DFT results

* cubic Ni₂GeS₄ (space group Fd3̄m), -3% (001) biaxial strain: PBEsol+DMFT largest long-lived d-shell local moment in the paramagnetic state 0.511 μB, instantaneous d-shell moment (maximum over sites) 1.163 μB, quasiparticle mass renormalization 1.957
* cubic ordered FeGa₀.₅Al₀.₅ (space group Pm3̄m): PBEsol+DMFT largest long-lived d-shell local moment in the paramagnetic state 0.832 μB, instantaneous d-shell moment (maximum over sites) 1.876 μB
* B2 NiMn (space group Pm3̄m), +2% strain along [001], no Poisson relaxation: PBEsol+DMFT largest long-lived d-shell local moment in the paramagnetic state 3.571 μB, instantaneous d-shell moment (maximum over sites) 3.716 μB
* orthorhombic MnIr₂ (space group Cmmm), +3.6% strain along [010], no Poisson relaxation: PBEsol+DMFT largest long-lived d-shell local moment in the paramagnetic state 2.928 μB, instantaneous d-shell moment (maximum over sites) 3.298 μB